Calculated properties

formula; symmetry; method; linear specific heat coefficient γ [mJ/(mol K²)]
VPdNi2Ge2; #99; PBEsol+DMFT; 28.158